## Nb5MoSn2 intermetallic in No. 115
PET-OMat-S (machine-learned potential) results
remark: without LO-TO splitting
highest optical phonon frequency at Γ: 204 cm⁻¹

## iron aluminum germanide Fe4Al3Ge in No. 229
MACE-MPA-0 (machine-learned potential) results
average volume per atom: 11.6 Å3/atom

## potassium thorium sulfide K2Th2S5 in No. 64
r²SCAN+rVV10 shifted to the HSE06 gap results
refractive index for 589 nm light polarised parallel to the a-axis: 2.33
refractive index along the b axis at 589 nm: 2.65
refractive index along the c axis at 589 nm: 2.65

## cobalt iridium antimonide CoIrSb2 in No. 164
DFT-r2SCAN results
computed band-gap energy (incl. SOC): 0.00 eV

## gallium aluminum nitride Ga2AlN3 in No. 156, (0001) in-plane biaxial strain of -1%
DFT-r2SCAN results
strain energy E_s: 3.433 meV atom⁻¹
mean in-plane stress (negative in compression): -4.810 GPa

## Sr2RhAu3Sn4 intermetallic in No. 115
DFT-r2SCAN results
bare plasma frequency ω_pl: 4.77 eV
root-mean-square Fermi velocity: 6.65 ×10⁵ m/s
electrical resistivity times electron MFP: 15.3 ×10⁻¹⁶ Ω m²
lowest plasma frequency ω_p: 3.03 eV
ħω_p (max): 5.43 eV
product of bulk resistivity and mean free path (ρ_0λ) along the optimal axis: 11.6 ×10⁻¹⁶ Ω m²

## LaIrCd intermetallic in No. 63
DFT-r2SCAN results
V_zz(La): -7.03 ×10²¹ V/m²
La quadrupolar coupling magnitude: 35.0 MHz
max. NQR freq. (La): 7.35 MHz
V_zz(Cd): -12.3 ×10²¹ V/m²
quadrupole asymmetry parameter for cadmium: 0.03

## CrNi15Al4 intermetallic in No. 123
DFT-r2SCAN results
remark: metallic, and in good metals electrons carry most of the heat
bulk/shear modulus ratio: 1.95
longitudinal wave speed c_L: 6.55 km s⁻¹
shear wave velocity: 3.61 km s⁻¹
average elastic wave velocity v_m: 4.03 km s⁻¹
Debye characteristic temperature: 540 K
minimum phonon thermal conductivity: 1.6 W/m·K

## lithium silver titanium sulfide Li2Ag2TiS4 in No. 121
r²SCAN + spin-orbit coupling results
spin-orbit-induced spin splitting in the valence band: 0.00 meV
valence-band linear Rashba/Dresselhaus spin-splitting coefficient: 0.07 eV Å
spin splitting of the conduction band: 0.00 meV

## CuAsSeTe in No. 166
PET-OMat-S+D3(BJ) (machine-learned potential) results
incompressibility: 50 GPa

## cadmium mercury telluride CdHgTe2 in No. 156, (11-20) surface plane, 6.9 Å thin film
HSE03 results
remark: doubtful: it includes the strain energy of another functional's geometry
E_surf: 0.16 J/m²

## Sr2(CN2)Cl2 in No. 12, nitrogen-on-chlorine antisite (N_Cl)
r²SCAN with HSE06 band edges results
remark: further charges may be stable
spectral width of the emission at T = 300 K (e⁻ capture, initial q = 0): 0.63 eV

## Ti4Cr intermetallic in No. 87, (001) in-plane biaxial strain of -1.5%
CHGNet 0.3.0 (machine-learned potential) results
remark: without LO-TO splitting
highest optical phonon frequency at Γ: 182 cm⁻¹

## CsPO2F2 in No. 62, neutral vacancy on the oxygen sublattice (V_O), oxygen-rich environment
DFT-r2SCAN results
unrelaxed formation energy E_f: 4.25 eV
change in total magnetic moment: 0.0 μB

## cesium silver sulfide CsAgS4 in No. 19
r²SCAN+rVV10 results
E_above_hull: 4 meV atom⁻¹
cohesion energy: 3.20 eV atom⁻¹
density: 3.79 g/cm³

## non-crystalline Sb55Te35Se10
r²SCAN with HSE06's shift results
remark: a learned potential made the glass
index of refraction at 1550 nm: 5.369

## NaUO(PO4) in C2/c
r²SCAN+U results
E_f: -2.94 eV atom⁻¹

## IrCo5Ag2 intermetallic in No. 38, uniaxial [001] strain of +1%
DFT-HSE06 results
computed band gap: 0.00 eV

## NbCu5 intermetallic in No. 216
WC results
remark: doubtful: it includes the strain energy of another functional's geometry
E_f: 0.10 eV atom⁻¹

## Ca4PNBr2 in P2/m
DFT-r2SCAN results
effective mass of holes in the b direction: 0.41 m_0
effective mass of holes at an angle of 10° to [101]: 8.7 m_0

## SrPtIn intermetallic in No. 62, neutral vacancy on the indium sublattice (V_In), indium-rich environment
DFT-r2SCAN results
unrelaxed formation energy E_f: 2.14 eV
change in total magnetic moment: 0.0 μB

## manganese iridium cobalt germanide MnIrCoGe in No. 216, under an applied pressure of 12 GPa
SevenNet-0 (machine-learned potential) results
lowest ω_opt(Γ) (< 0 if imaginary): 82.89 cm⁻¹

## silver gallium telluride AgGaTe2 in No. 14
r²SCAN+rVV10 and r²SCAN results
electron polaron coupling constant α: 0.170
electron polaron binding energy: 3.1 meV
electron polaron effective mass: 0.10 m_0
effective LO phonon energy ħω_LO: 18 meV

## LiNbO3-type PbZnO3 in R3c
DFT-r2SCAN results
average Pb vibrational frequency ω_av: 132 cm⁻¹
average Zn vibrational frequency ω_av: 168 cm⁻¹
average O vibrational frequency ω_av: 394 cm⁻¹